DFT results

compound & symmetry & system & theory & result \\
\hline
Al$_{6}$Co$_{5}$Cu & Cmmm & - & PBEsol+DMFT & largest long-lived d-shell local moment in the paramagnetic state 0.267 μB; instantaneous d-shell moment (maximum over sites) 1.327 μB; mass enhancement factor 1.468 \\
PdPt$_{14}$W & P4/mmm & neutral W-on-Pt antisite defect (site 2 of 5), 32-atom host supercell & PBEsol+DMFT & largest long-lived d-shell local moment in the paramagnetic state 0.080 μB; instantaneous d-shell moment (maximum over sites) 0.769 μB \\
Ni$_{9}$SbZn$_{2}$ & P4/mmm & P-for-Sb substitution, on 1 of 4 sublattice sites & PBEsol+DMFT & largest long-lived d-shell local moment in the paramagnetic state 0.264 μB; instantaneous d-shell moment (maximum over sites) 1.004 μB \\
Pd$_{2}$PtTa & P4/mmm & - & PBEsol+DMFT & largest long-lived d-shell local moment in the paramagnetic state 0.034 μB; instantaneous d-shell moment (maximum over sites) 0.781 μB; mass enhancement factor 1.012 \\
PdNi2RhO6 & R3 & - & PBEsol+DMFT & largest long-lived d-shell local moment in the paramagnetic state 1.767 μB; instantaneous d-shell moment (maximum over sites) 1.846 μB \\
Co$_{3}$Fe$_{2}$Mn$_{2}$ & R3m & - & PBEsol+DMFT & largest long-lived d-shell local moment in the paramagnetic state 1.261 μB; instantaneous d-shell moment (maximum over sites) 2.173 μB; mass enhancement factor 2.063 \\
B$_{2}$CLaRh$_{2}$ & I4/mmm & - & PBEsol+DMFT & largest long-lived d-shell local moment in the paramagnetic state 0.057 μB; instantaneous d-shell moment (maximum over sites) 1.233 μB; mass enhancement factor 1.061 \\
TiIr & Cmcm & - & PBEsol+DMFT & largest long-lived d-shell local moment in the paramagnetic state 0.207 μB; instantaneous d-shell moment (maximum over sites) 1.591 μB; mass enhancement factor 1.142 \\